Calculated properties

1. Cs2CdTe2 [Ibam, orthorhombic], fixed Fr2CdTe2 cell: r2SCAN lowest optical phonon frequency at Γ (imaginary shown as negative) 35.52 cm^-1, mean clamped-ion dielectric constant 4.227, mean long-wavelength refractive index 2.056
2. PbCdSn2Se4 [C2/m], +3% biaxial strain in the (010) plane: HSE06 lowest optical phonon frequency at Γ (imaginary shown as negative) -35.49 cm^-1
3. W3Ir [Pm-3n, cubic], fixed Cr3Ir cell: HSE06 lowest optical phonon frequency at Γ (imaginary shown as negative) 139.2 cm^-1
4. La2Ag6AlGa3 [P-6m2, hexagonal], fixed Sr2Ag6AlGa3 cell: PBEsol lowest optical phonon frequency at Γ (imaginary shown as negative) 44.96 cm^-1
5. InSb (indium monoantimonide) [Cmcm, orthorhombic], (010) biaxial strain, ε = +2.4%: SevenNet-0 (machine-learned potential) (remark: doubtful) lowest optical phonon frequency at Γ (imaginary shown as negative) 11.88 cm^-1
6. BAl3P3As [Pm, monoclinic]: optB88-vdW lowest optical phonon frequency at Γ (imaginary shown as negative) 83.01 cm^-1
7. Pd3Au [I4/mmm, tetragonal]: r2SCAN lowest optical phonon frequency at Γ (imaginary shown as negative) 120.2 cm^-1
8. KVCl3 [P63/mmc, hexagonal]: r2SCAN (remark: not the ground state) lowest optical phonon frequency at Γ (imaginary shown as negative) -30.00 cm^-1
9. ScAuZnAl [F-43m, cubic]: PBEsol lowest optical phonon frequency at Γ (imaginary shown as negative) 107.4 cm^-1
10. PtPd6Au2 [C2/m, monoclinic]: PBEsol lowest optical phonon frequency at Γ (imaginary shown as negative) 65.65 cm^-1
11. ScCo2Pb [Fm-3m, cubic]: r2SCAN lowest optical phonon frequency at Γ (imaginary shown as negative) 149.6 cm^-1
12. TiTaCu [P4/nmm, tetragonal]: SevenNet-l3i5 (machine-learned potential) lowest optical phonon frequency at Γ (imaginary shown as negative) 84.17 cm^-1
13. Sr2AsI [R-3m, rhombohedral], +1.5% [1-100] uniaxial strain: HSE06 lowest optical phonon frequency at Γ (imaginary shown as negative) 50.48 cm^-1
14. GaB2 [P6/mmm]: LDA lowest optical phonon frequency at Γ (imaginary shown as negative) 94.11 cm^-1
15. InAl2P2Sb [I-4m2, tetragonal]: BEEF-vdW lowest optical phonon frequency at Γ (imaginary shown as negative) 70.85 cm^-1
16. Ga4PBi2Sb [R3m, rhombohedral]: PET-OMAD-S (machine-learned potential) lowest optical phonon frequency at Γ (imaginary shown as negative) 25.28 cm^-1
17. MgHg4Se5 [I-4m2, tetragonal]: PBEsol lowest optical phonon frequency at Γ (imaginary shown as negative) 19.26 cm^-1
18. AlB2N3 [Cm, monoclinic], -3% [100] uniaxial strain: r2SCAN+rVV10 lowest optical phonon frequency at Γ (imaginary shown as negative) 152.1 cm^-1, orientation-averaged phonon thermal conductivity at 300 K 216.5 W m-1 K-1, orientation-averaged phonon thermal conductivity at 300 K for isotopically pure material 227.8 W m-1 K-1
19. Cd3Zn2Se3STe [Cm, monoclinic], -1% [010] uniaxial strain: CHGNet 0.3.0+D3(BJ) (machine-learned potential) lowest optical phonon frequency at Γ (imaginary shown as negative) 19.95 cm^-1
20. HfPtSe3Te [P3m1, trigonal], (0001) biaxial strain, ε = -0.75%: rVV10 lowest optical phonon frequency at Γ (imaginary shown as negative) 22.49 cm^-1
21. orthorhombic bismuth metasilicate [Cmc21, orthorhombic], -2% [100] uniaxial strain: r2SCAN lowest optical phonon frequency at Γ (imaginary shown as negative) 58.15 cm^-1, mean clamped-ion dielectric constant 4.589, mean long-wavelength refractive index 2.142
22. HgMoO4 [C2/c], +0.8% uniaxial strain along [100]: r2SCAN lowest optical phonon frequency at Γ (imaginary shown as negative) 64.26 cm^-1, mean clamped-ion dielectric constant 5.003, mean long-wavelength refractive index 2.237
23. Mo10CuNiAl4 [I-42m, tetragonal]: SevenNet-0 (machine-learned potential) lowest optical phonon frequency at Γ (imaginary shown as negative) 73.50 cm^-1
24. Pb2SSe2Te [P3m1, trigonal]: LDA (remark: doubtful: this method may have relaxed the cell to another structure than the given one) lowest optical phonon frequency at Γ (imaginary shown as negative) -43.42 cm^-1